Simulation summary

AM05 predicts that Heusler Ga₂IrLi has a unit-cell volume (16 atoms) of 216.7 Å³.